Calculated properties

r2SCAN+D3(BJ) predicts that GaZnSrBa (R3m) has a density of states within about 0.2 eV of the Fermi level of 0.980 states/eV per atom and a mean Fermi velocity of 2.505 10⁵ m/s.

r2SCAN predicts that AlCu11(10-10) surface (P-62m) (3.8 Å thin film) has a density of states within about 0.2 eV of the Fermi level of 0.343 states/eV per atom.

LDA gives CoMo4Nb (F-43m) (lattice parameters set to NbFe4Co values) a density of states within about 0.2 eV of the Fermi level of 0.965 states/eV per atom.

r2SCAN+SOC predicts that Sr2Pd3ZnGe4 (P-4m2) (+0.5% uniaxial strain along [001]) has a density of states within about 0.2 eV of the Fermi level of 0.426 states/eV per atom, an energy relative to the unstrained cell of 0.169 meV/atom and a uniaxial stress, positive in tension of 0.345 GPa.

r2SCAN+SOC predicts that NbCd3 (Pm-3m) has a density of states within about 0.2 eV of the Fermi level of 0.419 states/eV per atom.

r2SCAN gives ZnAu2Sr2Si5 (Amm2) (uniaxial [100] strain of +0.5%) a density of states within about 0.2 eV of the Fermi level of 0.347 states/eV per atom, an energy relative to the unstrained cell of 0.062 meV/atom and a uniaxial stress, positive in tension of 0.352 GPa.

r2SCAN gives Zr2S2SeTe (P3m1) a density of states within about 0.2 eV of the Fermi level of 0.172 states/eV per atom.

PBEsol gives As4Te3 (R-3m) ((0001) in-plane biaxial strain of -1.6%) (remark: doubtful: it relaxed to a cell whose proportions differ from the given one's by over 8%) a density of states within about 0.2 eV of the Fermi level of 0.153 states/eV per atom, an energy relative to the unstrained cell of 4.299 meV/atom and a mean in-plane stress, positive in tension of -1.597 GPa.

PBEsol gives Bi2Rb3Cs3(11-20) surface (P3m1) (16.1 Å thin film) a density of states within about 0.2 eV of the Fermi level of 0.801 states/eV per atom.

HISS gives VSi2 (P6_222) (lattice parameters set to HfSi2 values) a density of states within about 0.2 eV of the Fermi level of 0.403 states/eV per atom.

PBEsol predicts that Cu3Sn (I4/mmm) has a density of states within about 0.2 eV of the Fermi level of 0.237 states/eV per atom, a mean Fermi velocity of 9.821 10⁵ m/s, a Drude plasma energy (mean over directions) of 7.675 eV, a Drude plasma energy (in the basal plane) of 7.789 eV, a Drude plasma energy (along c) of 7.442 eV and a resistivity times mean free path, ρλ (mean over directions) of 9.141 10⁻¹⁶ Ω m².

r2SCAN predicts that YAlCu2O2Se2 (P4mm) has a density of states within about 0.2 eV of the Fermi level of 0.051 states/eV per atom.

LDA gives Ta6AlSn (Pm-3) a density of states within about 0.2 eV of the Fermi level of 1.347 states/eV per atom.

PBEsol gives Ni2AuSn (Ama2) (at 4 GPa) a density of states within about 0.2 eV of the Fermi level of 0.637 states/eV per atom.

r2SCAN+D3(BJ) gives PtTa (P4/nmm) ((100) in-plane biaxial strain of +3%) a density of states within about 0.2 eV of the Fermi level of 0.437 states/eV per atom, a mean Fermi velocity of 5.996 10⁵ m/s, an energy relative to the unstrained cell of 20.96 meV/atom and a mean in-plane stress, positive in tension of 6.220 GPa.

optPBE-vdW gives CoRuZrSc (P4mm) a density of states within about 0.2 eV of the Fermi level of 0.434 states/eV per atom, a mean Fermi velocity of 3.343 10⁵ m/s, a shear modulus (Hill average) of 65.74 GPa, a Young's modulus (Hill average) of 171.5 GPa, an elastic constant C11 of 273.0 GPa and an elastic constant C12 of 91.94 GPa.

r2SCAN gives CsInCl3 (Pm-3m) a density of states within about 0.2 eV of the Fermi level of 0.170 states/eV per atom.

HSE06 predicts that TaB3 (C2/m) (on the lattice of VB3) has a density of states within about 0.2 eV of the Fermi level of 0.073 states/eV per atom.

PBEsol predicts that Sc2La2Sb2P (I4/mmm) has a density of states within about 0.2 eV of the Fermi level of 0.882 states/eV per atom, a shear modulus (Hill average) of 37.38 GPa, a Young's modulus (Hill average) of 94.84 GPa, an elastic constant C11 of 163.6 GPa, an elastic constant C12 of 24.67 GPa and an elastic constant C13 of 20.00 GPa.

HSE06 predicts that Cu3AgPt (R3m) (lattice parameters set to NiAgCu3 values) has a density of states within about 0.2 eV of the Fermi level of 0.260 states/eV per atom.

r2SCAN+SOC gives AlW4Ta5(110) surface (P4/mmm) (9.2 Å thin film) (remark: doubtful) a density of states within about 0.2 eV of the Fermi level of 0.690 states/eV per atom.

MS-PBEl gives Al5Rh (P-3m1) a density of states within about 0.2 eV of the Fermi level of 0.456 states/eV per atom.

r2SCAN gives Ga5PSb4 (R3m) (on the lattice of In5PSb4) a density of states within about 0.2 eV of the Fermi level of 0.056 states/eV per atom.

HSE06 predicts that Ru7Ag (P4/mmm) has a density of states within about 0.2 eV of the Fermi level of 0.796 states/eV per atom.